First-principles data

Q: What does PBE give for USbS (I4/mmm)?
A: The total spin moment is 0.00 μB/formula unit.

Q: What does BEEF-vdW give for NiIr7 (Fm-3m)?
A: The total spin moment is 2.31 μB/formula unit.

Q: What does PBEsol+SOC give for TaTiPd4Zn2 (Cmmm) (remark: another spin order may be lower)?
A: The total spin moment is 0.55 μB/formula unit.

Task: estimate the r2SCAN+rVV10 result for rock-salt TlCl (Fm-3m).
Answer: total spin moment 0.00 μB/formula unit

Q: What does SCAN give for β-MnO2?
A: The total spin moment is 0.00 μB/formula unit.

Task: estimate the r²SCAN result for LaYN2 (P4/mmm).
Answer: total spin moment 0.00 μB/formula unit

Task: estimate the r²SCAN result for cubic double perovskite Pb2CoWO6 (remark: another spin order may be lower).
Answer: total spin moment 3.0 μB/formula unit

Task: estimate the revPBE result for MnCo (Pm-3m).
Answer: total spin moment 4.03 μB/formula unit